At the Boltzmann equation in PBEsol level, zinc-blende BeO (temperature: 300) shows a mean κL at 300 K (BTE, PBEsol) of 426.17 W/mK, a phonon thermal conductivity κph in the direction where it is lowest, from the Boltzmann equation with the PBEsol functional at 300 K of 426.17 W/mK, a ratio of κph in the most conductive direction to that in the least conductive (300 K, Boltzmann equation, PBEsol) of 1.00, a mean relative phonon linewidth at 300 K (BTE, PBEsol) of 0.2 % and a fraction of lattice thermal conductivity due to wave-like tunneling at 300 K from the Boltzmann transport equation with PBEsol of 0.0 %. Experimentally, BeO (alpha, P63mc) has a thermal conductivity of 2.72 W/(cm K) (300 K).